Calculated properties

1. Sr2AgSn (P4/mmm): r2SCAN unit cell volume (Z = 1) 124.7 Å³
2. WMoS₄ (Pm): PET-OMAD-S+D3(BJ) (machine-learned potential) unit cell volume 97.91 Å³, number of formula units Z 1
3. Hf2MoC3 (C2/m): MACE-MPA-0 (machine-learned potential) unit cell volume 141.2 Å³, number of atoms in the cell 12, volume per atom 11.76 Å³
4. Ga₂BP₃ (Imm2): rMS-RPBEl unit cell volume (Z = 2) 207.5 Å³, volume per atom 17.29 Å³
5. CaYAgIn (F-43m): PBEsol unit cell volume 398.0 Å³, number of formula units Z 4
6. Ba₂AgSi₃ (Fddd): PET-OMat-S+D3(BJ) (machine-learned potential) unit cell volume (96 atoms) 2489 Å³
7. LaIr₂Al₂B (P4/mmm): MACE-MPA-0 (machine-learned potential) unit cell volume 101.8 Å³, number of formula units Z 1, volume per atom 16.96 Å³
8. Zr₃₆Ni₁₁BiN₁₂ (Pmm2): r2SCAN unit cell volume (Z = 1) 986.4 Å³
9. Sr2RuNbO6 (P4/mmm): SevenNet-0 (machine-learned potential) unit cell volume (Z = 1) 132.3 Å³
10. K₈Cu₂Mo₃O₁₆ (P1): r2SCAN unit cell volume 549.0 Å³, number of atoms in the cell 29
11. Ba2CuZnO4 (P4/mmm): r2SCAN unit cell volume 139.9 Å³, number of formula units Z 1
12. bismuthinite (Bi₂S₃): r²SCAN+D3(BJ) unit cell volume (Z = 4) 500.4 Å³